{"formula": "CdPb3S3Se", "sg": "R3m", "xc": "r²SCAN", "cell volume (hexagonal axes) [Å³]": 614.0, "number of formula units Z": 3, "volume per atom [Å³]": 25.58}
{"formula": "tetragonal Ge3C", "sg": "P-4m2", "xc": "GFN1-xTB (tight binding)", "cell volume (Z = 1) [Å³]": 73.11, "volume per atom [Å³]": 18.28}